Task: estimate the DFT (r2SCAN) result for monoclinic antimonic sulfide (Sb2S5) in C2/c.
Answer: unit-cell volume 709.3 Å³ and number of atoms in the cell 28

Task: estimate the r²SCAN-L result for Li2TiF6 in P-31m.
Answer: unit-cell volume 89.59 Å³, number of atoms in the cell 9 and volume per atom 9.955 Å³

Task: estimate the r²SCAN+rVV10 result for orthorhombic Pt3S2Br2 in Immm.
Answer: unit-cell volume 302.5 Å³ and number of atoms in the cell 14

Task: estimate the OFR2 result for orthorhombic WMoRuPt in Pmmm.
Answer: unit-cell volume (4 atoms) 58.95 Å³

Task: estimate the r²SCAN+rVV10 result for trigonal CaMnNI in P-3m1.
Answer: unit-cell volume (8 atoms) 164.8 Å³

Q: What does DFT (r2SCAN) give for tetragonal PrGdCu2O2S2 in P4mm?
A: The unit-cell volume is 128.4 Å³ and the number of atoms in the cell is 8.

Task: estimate the PET-OMAD-S (machine-learned potential) result for monoclinic InGa2BP4 in Pm.
Answer: unit-cell volume (8 atoms) 150.2 Å³ and volume per atom 18.77 Å³

Task: estimate the hybrid DFT (HSE06) result for tetragonal V3Cr2Al in P4/mmm.
Answer: unit-cell volume (Z = 1) 76.06 Å³

Task: estimate the DFT (r2SCAN) result for orthorhombic ScIrSb in Pnma.
Answer: unit-cell volume 232.6 Å³, number of atoms in the cell 12 and volume per atom 19.38 Å³

Task: estimate the DFT (r2SCAN) result for trigonal HfTaAlC in P-3m1.
Answer: unit-cell volume (8 atoms) 122.7 Å³ and volume per atom 15.33 Å³

Task: estimate the DFT-LDA result for Y2ScAlO6 in P-6m2.
Answer: unit-cell volume (Z = 1) 121.5 Å³

Q: What does r²SCAN+rVV10 give for tetragonal Si3C2S2 in P-4m2?
A: The unit-cell volume (7 atoms) is 101.5 Å³ and the volume per atom is 14.50 Å³.

Q: What does RPBE give for cubic PdAu2Sn in Fm-3m?
A: The unit-cell volume (16 atoms) is 308.0 Å³.

Task: estimate the r²SCAN+rVV10 result for Rb2PaUTe4 in P2/m.
Answer: unit-cell volume (8 atoms) 301.4 Å³

Task: estimate the HSE06+D3(BJ) result for rhombohedral SiSTe in R-3m.
Answer: unit-cell volume (hexagonal axes, Z = 6) 378.6 Å³

Q: What does DFT (r2SCAN) give for MnRu6Al5 in Cmmm?
A: The unit-cell volume (24 atoms) is 317.5 Å³.

Task: estimate the DFT (r2SCAN) result for monoclinic Fe7Ge3 in C2/m.
Answer: unit-cell volume 251.2 Å³ and number of atoms in the cell 20

Task: estimate the DFT (r2SCAN) result for Sn4Ge3Pb3 in R3m.
Answer: unit-cell volume (hexagonal axes) 1000 Å³ and number of atoms in the cell 30

Q: What does DFT (r2SCAN) give for trigonal Ca9Ge in P-31m?
A: The unit-cell volume (Z = 1) is 412.1 Å³.

Q: What does DFT (r2SCAN) give for rhombohedral FePdH in R3m?
A: The unit-cell volume (hexagonal axes, Z = 3) is 88.56 Å³ and the volume per atom is 9.840 Å³.

Task: estimate the r²SCAN+D4 result for BiCuSeCl2 in Cmcm.
Answer: unit-cell volume 457.2 Å³ and number of formula units Z 4

Task: estimate the r²SCAN+SOC result for VRu3 in P63/mmc.
Answer: unit-cell volume 107.4 Å³ and number of atoms in the cell 8

Q: What does DFT-LDA give for monoclinic iridium ditelluride (IrTe2) in P2/m?
A: The unit-cell volume is 279.2 Å³ and the number of formula units Z is 4.

Task: estimate the rigid-ion Morse (force field) result for orthorhombic barium zinc oxide (BaZnO2) in Cmcm.
Answer: unit-cell volume 247.8 Å³, number of atoms in the cell 16 and volume per atom 15.49 Å³